First-principles data

At the r2SCAN with independent particles and G0W0's gap, at long wavelengths level, half-Heusler NbRuSb (gap: G0W0, wavelength: 589, thickness: 50) shows an index of refraction n(λ → ∞) at the independent-particle level of 4.51 and a static birefringence Δn (IPA) of 0.000.